* BaIrAl9 [P6_3/mmc]: DFT-r2SCAN states at Fermi level with spin-orbit coupling 0.35 per eV per atom
* RuTa4S8 [P63/mmc]: DFT-r2SCAN states at Fermi level with spin-orbit coupling 0.19 per eV per atom, cohesive energy with spin-orbit coupling 5.76 eV/atom
* ScMgPt6 [P4/mmm]: DFT-r2SCAN states at Fermi level with spin-orbit coupling 0.77 per eV per atom, cohesive energy with spin-orbit coupling 5.42 eV/atom
* Y2PtIn [P4/mmm]: DFT-r2SCAN states at Fermi level with spin-orbit coupling 0.53 per eV per atom
* TaVMo2 [Pmma]: DFT-r2SCAN states at Fermi level with spin-orbit coupling 0.65 per eV per atom
* Mg2IrAu [I4/mmm]: DFT-r2SCAN states at Fermi level with spin-orbit coupling 0.26 per eV per atom
* Ta6FeGa [Pm-3]: DFT-r2SCAN states at Fermi level with spin-orbit coupling 0.77 per eV per atom
* HfVRh4Zn2 [P4/mmm]: DFT-r2SCAN states at Fermi level with spin-orbit coupling 0.43 per eV per atom, cohesive energy with spin-orbit coupling 5.02 eV/atom
* Mg3Au6In [P2_1/m]: DFT-r2SCAN states at Fermi level with spin-orbit coupling 0.26 per eV per atom
* ScTe2 [C2/m]: r2SCAN+rVV10 states at Fermi level with spin-orbit coupling 0.14 per eV per atom
* Bi2HgIrO8 [Cmmm]: DFT-r2SCAN states at Fermi level with spin-orbit coupling 0.19 per eV per atom
* Sr2Ir4InGa3 [P-4m2]: DFT-r2SCAN states at Fermi level with spin-orbit coupling 0.40 per eV per atom
* Zr5Co2Ir [I4/mcm]: DFT-r2SCAN states at Fermi level with spin-orbit coupling 0.88 per eV per atom, cohesive energy with spin-orbit coupling 5.83 eV/atom
* Th3Ga2 [P4/mbm]: DFT-r2SCAN states at Fermi level with spin-orbit coupling 1.12 per eV per atom
* Sr2Ir2In3Sn [Cm]: DFT-r2SCAN states at Fermi level with spin-orbit coupling 0.45 per eV per atom
* IrCuSn2 [P-3m1]: DFT-r2SCAN states at Fermi level with spin-orbit coupling 0.44 per eV per atom
* Sr2LaAl2Sb4 [C2/m]: r2SCAN+rVV10 states at Fermi level with spin-orbit coupling 0.40 per eV per atom
* Y2RuIr3Ga4 [P-4m2]: DFT-r2SCAN states at Fermi level with spin-orbit coupling 0.46 per eV per atom
* HfTi3Zn2 [P4/mmm]: DFT-r2SCAN states at Fermi level with spin-orbit coupling 0.83 per eV per atom, cohesive energy with spin-orbit coupling 3.95 eV/atom
* Ti4AuSnN2 [P-6m2]: DFT-r2SCAN states at Fermi level with spin-orbit coupling 0.54 per eV per atom
* Cu5AuZn6 [Cmmm]: DFT-r2SCAN states at Fermi level with spin-orbit coupling 0.24 per eV per atom
* hafnium diarsenide [I4/mcm]: DFT-r2SCAN states at Fermi level with spin-orbit coupling 0.14 per eV per atom
* Ni2InSnO6 [R3]: r2SCAN+U states at Fermi level with spin-orbit coupling 0.20 per eV per atom
* Ta2Al5Ge5 [Cmcm]: DFT-r2SCAN states at Fermi level with spin-orbit coupling 0.19 per eV per atom